{"compound": "Cr4OF11", "space_group": "#1", "method": "r2SCAN+U and HSE06", "largest longitudinal piezoelectric stress constant [C m⁻²]": 0.08, "maximum longitudinal piezoelectric strain coefficient [pC/N]": 0.5, "maximum shear piezoelectric coefficient d [pC/N]": 1.0, "magnitude of the hydrostatic piezoelectric coefficient d_h [pC/N]": 0.7, "highest longitudinal piezoelectric coefficient g [mV m/N]": 10.7, "(k_t²)_max [%]": 0.1}
{"compound": "KMnC4Sb", "space_group": "#71", "method": "r2SCAN", "V/N [Å^3/atom]": 18.3}
{"compound": "K2Sb4S7", "space_group": "C2/c", "method": "r2SCAN+rVV10", "phonon free energy F_ph(50 K) [meV/atom]": 30, "phonon free energy F_ph(100 K) [meV/atom]": 24, "phonon free energy F_ph(200 K) [meV/atom]": 2, "phonon free energy F_ph(298 K) [meV/atom]": -31, "phonon free energy F_ph(600 K) [meV/atom]": -175, "phonon free energy F_ph(1000 K) [meV/atom]": -425}
{"compound": "HfNi12Al3", "space_group": "#123", "method": "r2SCAN", "V_zz(Hf) [×10²¹ V/m²]": 1.56, "electric field gradient asymmetry η at the hafnium nucleus": 0.00, "unsigned quadrupole coupling constant (QCC) of Hf [MHz]": 127, "highest pure quadrupole resonance frequency of hafnium [MHz]": 27.3}
{"compound": "KAu3TiSe4", "space_group": "P-43m", "method": "HSE06", "calculated direct band gap [eV]": 1.67, "bandgap calculated with spin–orbit coupling (SOC) [eV]": 0.85, "calculated direct band gap with SOC [eV]": 1.48}
{"compound": "Cu2MoSe4", "space_group": "#121", "system": "shear strain of +2.4% between the [100] and [001] directions", "method": "TASK", "calculated electronic band gap [eV]": 1.18}
{"compound": "Mo3Al8", "space_group": "C2/m", "system": "at 300 K", "method": "r2SCAN", "3rd-order/2nd-order force ratio in percent for thermal displacements with classical statistics": 12, "four-phonon share of heat-carrying phonon scattering in per cent": 3, "wave-like tunneling share of κ_L in percent": 3}
{"compound": "Si5C", "space_group": "#156", "method": "PBEsol", "lowest optical-branch frequency at the BZ center (negative for an imaginary mode) [cm-1]": 95.54}
{"compound": "Na3MoO4", "space_group": "#31", "method": "r2SCAN+U+rVV10", "bulk elastic modulus [GPa]": 43}
{"compound": "Ni2Pt3Zn", "space_group": "#123", "method": "r2SCAN", "bulk elastic modulus [GPa]": 213}
{"compound": "BaCu2F8", "space_group": "#82", "method": "r2SCAN", "V_zz(Cu) [×10²¹ V/m²]": -22.1, "electric field gradient asymmetry η at the copper nucleus": 0.03, "unsigned quadrupole coupling constant (QCC) of Cu [MHz]": 118, "highest pure quadrupole resonance frequency of copper [MHz]": 58.8}
{"compound": "Sc3MgZn8", "space_group": "P3m1", "method": "r2SCAN", "imaginary part of the interband dielectric function at 0.5 eV": 103, "imaginary part of the interband dielectric function at 0.75 eV": 57, "imaginary part of the interband dielectric function at 1 eV": 45, "imaginary part of the interband dielectric function at 1.25 eV": 37, "imaginary part of the interband dielectric function at 1.5 eV": 33, "imaginary part of the interband dielectric function at 2 eV": 19}